First-principles data

When GaZn$_{2}$Zr$_{2}$ (P4/mbm) is calculated with r2SCAN, the interband ε$_{2}$ averaged over 800–2500 nm is 26.